Computed values

| Compound | Method | Remark | Work of separation (WoS) [J m⁻²] |
|---|---|---|---|
| P4/mbm Nb3Si2(110) on Cmc21 BaZnF4(010) | r2SCAN+rVV10 | this method failed a lab check: work of separation | 0.607 |